Calculated properties

Formula  Symmetry  Theory  Result
rhombohedral ordered Sr0.5Ca0.5Te  R-3m  DFT-PBE  unit-cell volume (hexagonal axes) 424.1 Å³; number of atoms in the cell 12
2H-MoTe2  P63/mmc  rev-vdW-DF2  unit-cell volume 153.8 Å³; number of atoms in the cell 6
orthorhombic MgZn2NiO4  Cmmm  PBEsol+U  unit-cell volume 145.2 Å³; number of atoms in the cell 16
trigonal SrBiAsO6  P312  DFT-PBEsol  unit-cell volume 128.5 Å³; number of formula units Z 1; volume per atom 14.28 Å³
zinc-blende indium phosphide  F-43m  DFT-PBE  unit-cell volume (8 atoms) 210.8 Å³
hexagonal YGaAlN3  P6_3mc  DFT-PBEsol  unit-cell volume 157.2 Å³; number of formula units Z 2
gamma′-Ni2Fe2N  -  MACE-MPA-0 (machine-learned potential)  unit-cell volume 52.06 Å³; number of atoms in the cell 5
MnFeNi2B4  Pm  DFT (r2SCAN)  unit-cell volume (8 atoms) 64.48 Å³; volume per atom 8.060 Å³
Zn2HgS3  I212121  Stillinger-Weber (force field)  unit-cell volume 487.6 Å³; number of atoms in the cell 24
monoclinic Ta5Ag  P2/m  EAM (force field)  unit-cell volume (6 atoms) 108.9 Å³
YScGe2  Pmc21  DFT-PBEsol  unit-cell volume 162.9 Å³; number of formula units Z 2
tetragonal Mn2PtNi5  P4/mmm  PET-OMat-S (machine-learned potential)  unit-cell volume 95.46 Å³; number of formula units Z 1; volume per atom 11.93 Å³
CaGe3  I4/mmm  DFT (r2SCAN)  unit-cell volume 665.0 Å³; number of formula units Z 8; volume per atom 20.78 Å³
rock-salt lithium chloride  Fm-3m  DFT-PBE  unit-cell volume 136.2 Å³; number of atoms in the cell 8
B1 zinc oxide  -  AM05  unit-cell volume (Z = 4) 77.27 Å³
HfTi2TaO8  Cmmm  DFT-PBEsol  unit-cell volume 270.3 Å³; number of formula units Z 2; volume per atom 11.26 Å³
tetragonal ErCo2B2  I4/mmm  DFT (r2SCAN)  unit-cell volume 113.8 Å³; number of atoms in the cell 10; volume per atom 11.38 Å³
Hf2ZrMoSi2  Fmm2  optB86b-vdW  unit-cell volume 418.5 Å³; number of formula units Z 4
monoclinic ordered InSb0.6As0.4  C2  SCAN+rVV10  unit-cell volume 634.6 Å³; number of atoms in the cell 20
orthorhombic NbV2C3  Immm  DFT-PBEsol  unit-cell volume (Z = 2) 114.6 Å³
SrBiSbO6  P312  DFT (r2SCAN)  unit-cell volume (9 atoms) 137.5 Å³; volume per atom 15.28 Å³
hexagonal SnZnS2  P-6m2  r2SCAN+rVV10+SOC  unit-cell volume 217.8 Å³; number of formula units Z 2; volume per atom 27.23 Å³
tetragonal Na2AlF5  P4/mmm  PET-MAD-S 1.6+D3(BJ) (machine-learned potential)  unit-cell volume 103.1 Å³; number of atoms in the cell 8
tetragonal Mg2TiAl  P4/mmm  DFT (r2SCAN)  unit-cell volume 73.31 Å³; number of atoms in the cell 4; volume per atom 18.33 Å³